Computed values

InAl3Ga4As6Sb2 (space group Cm, No. 8) by HSE06 => volume of the conventional unit cell 801.4 Å³, number of formula units Z 2, volume per atom 25.04 Å³